According to OFR2, HfTaZn2 (P4/mmm) has a unit cell volume (Z = 1) of 65.41 Å³. At the r2SCAN+rVV10 level, trigonal HfTeSe (P3m1, trigonal) shows a unit cell volume of 84.18 Å³, a number of formula units Z of 1 and a volume per atom of 28.06 Å³. At the DFT (PBE) level, monoclinic LiCrP$_{2}$S$_{6}$ (P2/c, monoclinic) shows a volume of the conventional unit cell of 464.6 Å³ and a number of atoms in the cell of 20. At the PET-OMat-S (machine-learned potential) level, tetragonal Ca$_{6}$Mg$_{2}$CuAg$_{3}$ (I4mm, tetragonal) shows a unit cell volume (Z = 2) of 649.3 Å³ and a volume per atom of 27.06 Å³. At the DFT (PBEsol) level, monoclinic Na$_{2}$Mn$_{2}$Si$_{2}$O$_{7}$ (C2, monoclinic) shows a unit cell volume of 341.9 Å³ and a number of atoms in the cell of 26. According to WC, orthorhombic AlTaO$_{4}$ (Cmmm, orthorhombic) has a volume of the unit cell of 124.9 Å³, a number of formula units Z of 2 and a volume per atom of 10.40 Å³. At the DFT (PBEsol) level, orthorhombic ScTaO$_{4}$ (Pnc2, orthorhombic) shows a unit cell volume (Z = 2) of 138.5 Å³ and a volume per atom of 11.54 Å³. According to r2SCAN+SOC, trigonal TaTi$_{3}$Sb$_{2}$P$_{2}$ (P3m1, trigonal) has a cell volume V of 145.1 Å³ and a number of atoms in the cell of 8. According to r2SCAN+U, triclinic Ni$_{15}$O$_{28}$ (P-1, triclinic) has a volume of the unit cell of 901.3 Å³ and a number of formula units Z of 2. At the DFT (PBEsol) level, rhombohedral AlGaN$_{2}$ (R-3m, rhombohedral) shows a unit cell volume (hexagonal axes) of 106.2 Å³, a number of formula units Z of 3 and a volume per atom of 8.851 Å³. According to r2SCAN meta-GGA, monoclinic NiB (P2$_{1}$/m, monoclinic) has a cell volume (4 atoms) of 31.59 Å³. At the GFN1-xTB (tight binding) level, Ga4AlP2As3 (Imm2) shows a cell volume V (20 atoms) of 459.7 Å³. At the DFT-LDA level, tetragonal NbAg$_{3}$ (P4/nmm, tetragonal) shows a cell volume (Z = 2) of 132.9 Å³. According to DFT (PBEsol), triclinic ordered Ga$_{2}$AlP$_{0.5}$Sb$_{1.5}$Bi (P1, triclinic) has a volume of the conventional unit cell of 336.5 Å³, a number of atoms in the cell of 12 and a volume per atom of 28.04 Å³. At the r2SCAN meta-GGA level, monoclinic BaCr$_{4}$S$_{7}$ (P2$_{1}$/c, monoclinic) shows a unit-cell volume (48 atoms) of 923.5 Å³. According to DFT (PBEsol), rhombohedral Sn$_{3}$Cd$_{2}$SeTe$_{4}$ (R3m, rhombohedral) has a conventional cell volume (hexagonal axes, 30 atoms) of 851.6 Å³. According to r2SCAN meta-GGA, rhombohedral La$_{2}$MgReO$_{6}$ (R-3, rhombohedral) has a unit cell volume (hexagonal axes, 30 atoms) of 375.6 Å³. According to PET-OMat-S (machine-learned potential), PtGa (Pm-3m) has a conventional cell volume (Z = 1) of 30.76 Å³. At the r2SCAN meta-GGA level, orthorhombic Cd$_{2}$GeSe$_{4}$ (Fmm2, orthorhombic) shows a unit cell volume of 805.8 Å³ and a number of formula units Z of 4. According to r2SCAN meta-GGA, monoclinic Pd$_{4}$Pt$_{3}$Cu$_{4}$ (C2/m, monoclinic) has a volume of the unit cell of 306.5 Å³ and a number of atoms in the cell of 22. According to HSEsol, YLuSi2 (Amm2) has a unit cell volume (Z = 2) of 162.9 Å³. At the PET-OMat-S+D3(BJ) (machine-learned potential) level, rhombohedral KPF$_{6}$ (R-3, rhombohedral) shows a volume of the conventional unit cell (hexagonal axes, Z = 3) of 320.4 Å³. According to PET-OMat-S (machine-learned potential), triclinic ordered CsSnTe$_{2.5}$S$_{0.5}$ (P1, triclinic) has a volume of the conventional unit cell (10 atoms) of 440.8 Å³. At the DFT (PBE) level, BaCaHf2O6 (I4mm) shows a volume of the conventional unit cell (20 atoms) of 287.3 Å³. According to r2SCAN meta-GGA, tetragonal NpPd$_{2}$Si$_{2}$ (I4/mmm, tetragonal) has a unit cell volume (Z = 2) of 174.1 Å³. At the PET-OMat-S (machine-learned potential) level, tetragonal RuNiGe$_{2}$ (P4/mmm, tetragonal) shows a unit cell volume (4 atoms) of 54.18 Å³. According to r2SCAN meta-GGA, cubic K$_{2}$PaIrO$_{6}$ (Fm-3m, cubic) has a conventional cell volume of 560.4 Å³, a number of formula units Z of 4 and a volume per atom of 14.01 Å³. At the r2SCAN+D4 level, cubic Sc$_{2}$O$_{3}$ shows a unit cell volume of 944.0 Å³ and a number of formula units Z of 16. According to MACE-MPA-0 (machine-learned potential), Mg2ZrCu4Ge (P4/mmm) has a conventional cell volume of 126.4 Å³ and a number of formula units Z of 1. At the DFT-LDA level, InB3P4 (P-43m) shows a unit-cell volume (8 atoms) of 114.9 Å³. At the MACE-MPA-0 (machine-learned potential) level, tetragonal TaNbSe$_{5}$ (I4mm, tetragonal) shows a volume of the conventional unit cell (Z = 2) of 567.0 Å³. At the r2SCAN+U+rVV10 level, AgAlO2 (P63/mmc) shows a unit cell volume (8 atoms) of 87.28 Å³.